Calculations on ZnAu<sub>2</sub>F<sub>8</sub> (P2<sub>1</sub>/c) with r²SCAN yield a mean force-constant self-term for Zn of 157 N/m, a mean force-constant self-term for Au of 559 N/m and a mean force-constant self-term for F of 152 N/m. Calculations on Ti<sub>4</sub>Co<sub>7</sub>Ge<sub>6</sub> (Im-3m) with r²SCAN yield a mean force-constant self-term for Ti of 123 N/m, a mean force-constant self-term for Co of 177 N/m and a mean force-constant self-term for Ge of 205 N/m. With r2SCAN+U, we obtain for olivine-type MgCoSiO<sub>4</sub> a mean force-constant self-term for Mg of 153 N/m, a mean force-constant self-term for Co of 190 N/m, a mean force-constant self-term for Si of 729 N/m and a mean force-constant self-term for O of 289 N/m. Calculations on GaPSeS<sub>3</sub> (P1) with r²SCAN yield a mean force-constant self-term for Ga of 170 N/m, a mean force-constant self-term for P of 343 N/m, a mean force-constant self-term for Se of 141 N/m and a mean force-constant self-term for S of 159 N/m. With r²SCAN, we obtain for Zr<sub>4</sub>N<sub>3</sub> (C2/m) a mean force-constant self-term for Zr of 227 N/m and a mean force-constant self-term for N of 193 N/m. With r²SCAN, we obtain for Gd<sub>5</sub>Ru<sub>2</sub>O<sub>12</sub> (C2/m) a mean force-constant self-term for Gd of 213 N/m, a mean force-constant self-term for Ru of 539 N/m and a mean force-constant self-term for O of 183 N/m. Calculations on Rb<sub>3</sub>CuO<sub>2</sub> (P2<sub>1</sub>/c) with r²SCAN yield a mean force-constant self-term for Rb of 40 N/m, a mean force-constant self-term for Cu of 212 N/m and a mean force-constant self-term for O of 123 N/m. Calculations on high-pressure (VO)<sub>2</sub>P<sub>2</sub>O<sub>7</sub> with r2SCAN+U yield a mean force-constant self-term for V of 482 N/m, a mean force-constant self-term for P of 999 N/m and a mean force-constant self-term for O of 358 N/m. Calculations on L12 FeNi<sub>3</sub> (Pm-3m) with r²SCAN yield a mean force-constant self-term for Fe of 161 N/m and a mean force-constant self-term for Ni of 163 N/m. With r²SCAN, we obtain for BaCaGa4O8 (P-31m) a mean force-constant self-term for Ba of 76 N/m, a mean force-constant self-term for Ca of 135 N/m, a mean force-constant self-term for Ga of 382 N/m and a mean force-constant self-term for O of 231 N/m. Calculations on BaIn<sub>2</sub> (Imma) with r²SCAN yield a mean force-constant self-term for Ba of 50 N/m and a mean force-constant self-term for In of 66 N/m. Calculations on TeS (P1) with r2SCAN+rVV10 yield a mean force-constant self-term for Te of 94 N/m and a mean force-constant self-term for S of 109 N/m.